vdW-DF-C09 predicts that PbCdSSe (R3m) has a volume of the unit cell (hexagonal axes, Z = 3) of 291.4 Å³ and a volume per atom of 24.28 Å³.
r2SCAN meta-GGA predicts that Sr2YLuAg2Se6 (Cm) has a volume of the unit cell (Z = 2) of 621.6 Å³.
r2SCAN meta-GGA predicts that AlInGaBSb2As2 (Pm) has a volume of the unit cell (Z = 1) of 195.6 Å³ and a volume per atom of 24.46 Å³.
EAM (force field) gives NiAl4 (I4/m) a volume of the unit cell of 142.1 Å³ and a number of atoms in the cell of 10.
r2SCAN meta-GGA predicts that CuAgAl2S3Te (Pm) has a volume of the unit cell (16 atoms) of 356.7 Å³.
PET-OMat-S (machine-learned potential) gives TaRhAuZn (I-4m2) a volume of the unit cell (8 atoms) of 126.0 Å³.
r²SCAN+D3(BJ)-ATM predicts that AlO (Imm2) has a volume of the unit cell (8 atoms) of 115.8 Å³ and a volume per atom of 14.47 Å³.
LAK gives Pt2Al3 (P63/mmc) a volume of the unit cell (10 atoms) of 172.6 Å³.
r2SCAN meta-GGA gives forsterite (Mg2SiO4) (Pnma) a volume of the unit cell of 289.2 Å³ and a number of formula units Z of 4.
HSE06 hybrid DFT gives Y2InS (R-3m) a volume of the unit cell (hexagonal axes, Z = 3) of 299.0 Å³.
r2SCAN meta-GGA predicts that YPt2Si (Pnma) has a volume of the unit cell (16 atoms) of 279.0 Å³ and a volume per atom of 17.44 Å³.
r2SCAN meta-GGA gives Cr4ReB3 (I4/mcm) a volume of the unit cell of 317.4 Å³ and a number of formula units Z of 4.
r²SCAN+U+rVV10 predicts that inverse spinel MgFe2O4 (Imma) has a volume of the unit cell (28 atoms) of 292.0 Å³.
DFT (PBEsol) gives TaNb3Ru2 (Amm2) a volume of the unit cell of 194.3 Å³, a number of formula units Z of 2 and a volume per atom of 16.19 Å³.
r2SCAN meta-GGA predicts that La2Pd4AgZn3 (P-4m2) has a volume of the unit cell (Z = 1) of 196.0 Å³.
PET-OMat-S (machine-learned potential) predicts that NiAl3 (C2/m) has a volume of the unit cell of 113.2 Å³ and a number of atoms in the cell of 8.
MACE-MPA-0 (machine-learned potential) gives Ge3C (P-4m2) a volume of the unit cell (Z = 2) of 135.2 Å³ and a volume per atom of 16.89 Å³.
r²SCAN+rVV10 gives KTlPb2S3 (C2/m) a volume of the unit cell of 806.7 Å³ and a number of formula units Z of 4.
r2SCAN meta-GGA gives Hf2BeSi (P2_1/m) a volume of the unit cell (8 atoms) of 129.8 Å³ and a volume per atom of 16.23 Å³.
r2SCAN meta-GGA predicts that Er2BiS2 (I4/mmm) (remark: doubtful) has a volume of the unit cell (10 atoms) of 275.4 Å³.
r2SCAN meta-GGA predicts that CaTiF6 (R-3) has a volume of the unit cell (hexagonal axes) of 419.6 Å³ and a number of atoms in the cell of 24.
DFT (PBE) gives NiPt3Ge2Si2 (Pm) a volume of the unit cell (Z = 1) of 123.0 Å³ and a volume per atom of 15.38 Å³.
r2SCAN meta-GGA gives InSnBi (P3m1) a volume of the unit cell of 86.31 Å³ and a number of atoms in the cell of 3.
HSE06 hybrid DFT predicts that MgHg2Se3 (Imm2) has a volume of the unit cell of 340.3 Å³ and a number of formula units Z of 2.